DFT results

- La2Ni5Zn5 [Pmmm]: r2SCAN meta-GGA energy above hull 51 meV/atom, cohesive energy 3.52 eV/atom, states at Fermi level 0.58 per eV per atom, unenhanced Sommerfeld coefficient 16.4 mJ/(mol K²), density 7.93 g/cm³
- CoNiTi [I4mm], at 7.5 gigapascals: PBEsol+DMFT electronic heat capacity coefficient γ 20.937 mJ/(mol K²)
- Ba2CrO4 [P21/c]: r2SCAN+U isochoric heat capacity (50 K) 44.1 J/(mol K), isochoric heat capacity (100 K) 86.8 J/(mol K), isochoric heat capacity (200 K) 126.0 J/(mol K), isochoric heat capacity (298 K) 144.9 J/(mol K), isochoric heat capacity (600 K) 165.2 J/(mol K), isochoric heat capacity (1000 K) 170.8 J/(mol K)
- BaN2 [I4/mmm]: PET-OMAD-S (machine-learned potential) entropy at 298.15 K 83.79 J/(mol K)
- CaLa3Rh2 [C2/m]: r2SCAN meta-GGA energy above hull 37 meV/atom, cohesive energy 4.67 eV/atom, states at Fermi level 0.78 per eV per atom, unenhanced Sommerfeld coefficient 10.98 mJ/(mol K²), density 5.75 g/cm³
- tetragonal CuO2Sr, (100)-plane biaxial strain: -3.6%, cell clamped out of plane: PBEsol+DMFT electronic heat capacity coefficient γ 2.812 mJ/(mol K²)
- AgCa2Cu4Ga3 [P-4m2]: r2SCAN meta-GGA energy above hull 58 meV/atom, cohesive energy 3.37 eV/atom, states at Fermi level 0.43 per eV per atom, unenhanced Sommerfeld coefficient 10.2 mJ/(mol K²), density 6.06 g/cm³
- CuAl with 1/10 substitution of Cu atoms by Ag and 5/10 substitution of Al atoms by Pb: r2SCAN meta-GGA (remark: it fails the test of stability) volume change on forming from the elements 1.26 %, heat of formation 0.0374 eV/atom, energy above competing phases 0.1998 eV/atom
- Mo2RhV3 [P4/mmm]: r2SCAN meta-GGA energy above hull 41 meV/atom, cohesive energy 5.34 eV/atom, states at Fermi level 0.71 per eV per atom, unenhanced Sommerfeld coefficient 10.02 mJ/(mol K²), density 8.80 g/cm³
- CdPr [Pm-3m]: r2SCAN meta-GGA isochoric heat capacity (50 K) 32.6 J/(mol K), isochoric heat capacity (100 K) 44.4 J/(mol K), isochoric heat capacity (200 K) 48.4 J/(mol K), isochoric heat capacity (298 K) 49.2 J/(mol K), isochoric heat capacity (600 K) 49.8 J/(mol K), isochoric heat capacity (1000 K) 49.8 J/(mol K)
- MgS [Pmmn]: r2SCAN meta-GGA lowest optical phonon at the zone centre (negative if imaginary) 60.42 cm⁻¹, mean linear thermal expansion coefficient at 300 K 3.907 10⁻⁶/K, mean Grüneisen parameter at 300 K 0.327, heat capacity at constant pressure at 300 K 43.72 J/(mol K), entropy at 298.15 K 51.76 J/(mol K) [observed: MgS (Fm-3m): heat capacity 45.6 J/(mol K) (298 K); MgS (cubic, Fm-3m): linear thermal expansion coefficient 14.6 10⁻⁶/K, standard entropy 50.3 J/(mol K) (298 K)]
- MgCdGe2P4 [I-4]: r2SCAN meta-GGA vibrational entropy (50 K) 23.2 J/(mol K), vibrational entropy (100 K) 68.0 J/(mol K), vibrational entropy (200 K) 153.6 J/(mol K), vibrational entropy (298 K) 219.2 J/(mol K), vibrational entropy (600 K) 349.6 J/(mol K), vibrational entropy (1000 K) 449.6 J/(mol K)